DFT results

With r2SCAN+U, we obtain for 3R-CuLaO2 a unit cell volume (hexagonal axes, 12 atoms) of 217.8 Å³.
Calculations on the copper molybdenum oxide Cu2MoO4 [I41/amd, No. 141] with HSEsol yield a unit cell volume of 414.1 Å³, a number of atoms in the cell of 28 and a volume per atom of 14.79 Å³.
With r2SCAN, we obtain for AlB6Sb7 [R3, No. 146] a unit cell volume (hexagonal axes, Z = 3) of 824.1 Å³.
Calculations on the indium chromium bromide InCrBr3 [P21/c, No. 14] with PBEsol yield a unit cell volume of 545.3 Å³ and a number of atoms in the cell of 20.
With PET-OMAD-S (machine-learned potential), we obtain for Al5P2As2Sb [Cm] a unit cell volume of 458.3 Å³ and a number of formula units Z of 2.
Calculations on HgPb4Se2Te3 [R3m, No. 160] with r2SCAN+rVV10 yield a unit cell volume (hexagonal axes, Z = 3) of 922.8 Å³.
Calculations on ordered Hg0.4Zn0.6S0.8Se0.2 [R3m, No. 160] with r2SCAN yield a unit cell volume (hexagonal axes) of 679.2 Å³ and a number of atoms in the cell of 30.
Calculations on Ag2LaGeSi [I4mm, No. 107] with r2SCAN yield a unit cell volume of 203.3 Å³, a number of formula units Z of 2 and a volume per atom of 20.33 Å³.
With optPBE-vdW, we obtain for Zr2NiAl8 intermetallic [P4/mmm, No. 123] a unit cell volume of 185.2 Å³ and a number of formula units Z of 1.
Calculations on NaCrP2S7 [C2] with PBE yield a unit cell volume of 548.1 Å³ and a number of formula units Z of 2.
With r2SCAN+U+rVV10, we obtain for the copper manganese bromide Cu2MnBr4 [I-42m, No. 121] a unit cell volume (Z = 2) of 353.4 Å³.
Calculations on the lanthanum cobalt titanium sulfide La2CoTiS5 [Pnma, No. 62] with r2SCAN+rVV10 yield a unit cell volume (Z = 4) of 728.6 Å³.